First-principles data

1. ErMnCo₄ (F4̄3m): HSE average DOS within approximately ±0.2 eV of the Fermi level 0.328 states/eV per atom, spin polarization around the Fermi energy 4.02 %, highest spin moment of any atom 4.192 μB
2. CrAs₂Se₆ (R3), with the lattice vectors of CrP₂Se₆: DFT-LDA average DOS within approximately ±0.2 eV of the Fermi level 0.654 states/eV per atom, spin polarization around the Fermi energy 52.48 %, highest spin moment of any atom 2.732 μB
3. VIr₂Rh (P4/mmm), (110) plane strained biaxially by -1%: r²SCAN+SOC average DOS within approximately ±0.2 eV of the Fermi level 0.482 states/eV per atom, mean Fermi velocity ⟨v_F⟩ 5.142 10⁵ m/s, strain energy per atom 6.166 meV atom⁻¹, average in-plane stress (σ_xx + σ_yy)/2 (tensile > 0) -7.360 GPa
4. Cu2AgZn (P4/mmm), on the lattice of Pd2AgZn: HSE average DOS within approximately ±0.2 eV of the Fermi level 0.280 states/eV per atom, mean Fermi velocity ⟨v_F⟩ 10.93 10⁵ m/s
5. In₂Sn₇ (P3̄1m): WC average DOS within approximately ±0.2 eV of the Fermi level 0.440 states/eV per atom
6. MoW2N3 (Cm): GGA-PBEsol average DOS within approximately ±0.2 eV of the Fermi level 0.507 states/eV per atom, VRH shear modulus G 179.6 GPa, isotropic Young's modulus in the Voigt–Reuss–Hill (VRH) scheme 467.5 GPa, directionally averaged bare plasma frequency 7.104 eV, orientationally averaged ρλ figure of merit 6.250 10⁻¹⁶ Ω m², Hill-averaged Poisson ratio 0.301
7. AgGa₂Ge (P4/mmm), with the lattice vectors of MgGa₂Ge: MS-B86bl average DOS within approximately ±0.2 eV of the Fermi level 0.362 states/eV per atom
8. Ta₂Pd (Fmmm): r²SCAN average DOS within approximately ±0.2 eV of the Fermi level 0.750 states/eV per atom, mean Fermi velocity ⟨v_F⟩ 4.672 10⁵ m/s
9. V₄Pd (I4/mmm): r²SCAN average DOS within approximately ±0.2 eV of the Fermi level 1.107 states/eV per atom
10. Co₂Pt (Cmcm): MS-PBEl average DOS within approximately ±0.2 eV of the Fermi level 0.586 states/eV per atom, spin polarization around the Fermi energy -54.35 %, highest spin moment of any atom 1.928 μB
11. Ca₂ScS₃ (P3̄m1): GGA-PBEsol average DOS within approximately ±0.2 eV of the Fermi level 0.280 states/eV per atom, VRH shear modulus G 51.54 GPa, isotropic Young's modulus in the Voigt–Reuss–Hill (VRH) scheme 125.9 GPa, elastic tensor component C11 139.1 GPa, elastic tensor component C12 36.47 GPa, elastic tensor component C13 48.75 GPa
12. BaAg2AlS4 (I222): HSE average DOS within approximately ±0.2 eV of the Fermi level 0.309 states/eV per atom
13. Au₃BiSe₄ (I4̄2m): r²SCAN average DOS within approximately ±0.2 eV of the Fermi level 0.601 states/eV per atom
14. MnP-type NiSi, +2.25% strain along the [010] axis, no transverse cell relaxation: HSE average DOS within approximately ±0.2 eV of the Fermi level 0.179 states/eV per atom, strain energy per atom 4.985 meV atom⁻¹, uniaxial stress (+ tensile, − compressive) 5.680 GPa
15. Mg₅Zr₃ (I4/mmm), (001) plane strained biaxially by -4.5%: GGA-PBEsol average DOS within approximately ±0.2 eV of the Fermi level 0.829 states/eV per atom, strain energy per atom 24.03 meV atom⁻¹, average in-plane stress (σ_xx + σ_yy)/2 (tensile > 0) -4.861 GPa
16. Nb3B2 (P4/mbm), (101) surface, 8.7 Å film: GGA-PBEsol average DOS within approximately ±0.2 eV of the Fermi level 0.587 states/eV per atom
17. CuZnO₂ (Pmmn): GGA-PBEsol average DOS within approximately ±0.2 eV of the Fermi level 0.719 states/eV per atom
18. (010)-oriented BaZnInGa₂ surface (Imm2), 11.3 Å thick film: r²SCAN (remark: doubtful) average DOS within approximately ±0.2 eV of the Fermi level 0.465 states/eV per atom
19. Au4CuIn (P3m1): WC average DOS within approximately ±0.2 eV of the Fermi level 0.268 states/eV per atom
20. MoAs₂ (Cmc2₁): sX-LDA average DOS within approximately ±0.2 eV of the Fermi level 0.115 states/eV per atom
21. W₆InSn (Pm3̄): r²SCAN average DOS within approximately ±0.2 eV of the Fermi level 0.512 states/eV per atom
22. (112̄0)-oriented Co₃PdNi₂ surface (P3m1), 7.6 Å thick film: HSE (remark: doubtful: the cells may be in different spin or electronic states, so their differences needn't come from the stated change) average DOS within approximately ±0.2 eV of the Fermi level 0.221 states/eV per atom, spin polarization around the Fermi energy 12.32 %
23. WAg₃ (Pmmm): GGA-PBEsol average DOS within approximately ±0.2 eV of the Fermi level 0.582 states/eV per atom, mean Fermi velocity ⟨v_F⟩ 4.138 10⁵ m/s, VRH shear modulus G 50.43 GPa, isotropic Young's modulus in the Voigt–Reuss–Hill (VRH) scheme 137.1 GPa, directionally averaged bare plasma frequency 4.916 eV, orientationally averaged ρλ figure of merit 12.36 10⁻¹⁶ Ω m²
24. GdAu₂Si₂ (P4/nmm): PBEsol+U average DOS within approximately ±0.2 eV of the Fermi level 0.286 states/eV per atom, spin polarization around the Fermi energy -0.45 %, highest spin moment of any atom 6.919 μB
25. TiRuGe (P63/mmc): GGA-PBEsol (remark: doubtful) average DOS within approximately ±0.2 eV of the Fermi level 0.602 states/eV per atom
26. Ni5PbSi (P4/mmm), on the lattice of Ni5GeSi: GGA-PBEsol average DOS within approximately ±0.2 eV of the Fermi level 0.209 states/eV per atom
27. Ni₄CuSn₂Sb (I4/mmm): GGA-PBEsol average DOS within approximately ±0.2 eV of the Fermi level 0.645 states/eV per atom
28. Ni3AgSn2Sb (Cm), at 4 GPa: LAK average DOS within approximately ±0.2 eV of the Fermi level 0.381 states/eV per atom
29. Au3Zn (P4/mmm): SOGGA11 average DOS within approximately ±0.2 eV of the Fermi level 0.286 states/eV per atom, mean Fermi velocity ⟨v_F⟩ 11.10 10⁵ m/s, directionally averaged bare plasma frequency 8.374 eV, in-plane Drude plasma frequency 8.481 eV, ω_p ∥ c 8.155 eV, orientationally averaged ρλ figure of merit 8.995 10⁻¹⁶ Ω m²
30. ZnTi₄In₅ (P4/mmm): GGA-PBEsol average DOS within approximately ±0.2 eV of the Fermi level 0.818 states/eV per atom
31. HfTiP (P6̄2m), -1% strain applied along the [112̄0] axis: rMS-RPBEl average DOS within approximately ±0.2 eV of the Fermi level 0.832 states/eV per atom, strain energy per atom 1.232 meV atom⁻¹, uniaxial stress (+ tensile, − compressive) -2.480 GPa
32. Hf₂Zr₆ON (Fm3̄m): DFT-LDA average DOS within approximately ±0.2 eV of the Fermi level 0.799 states/eV per atom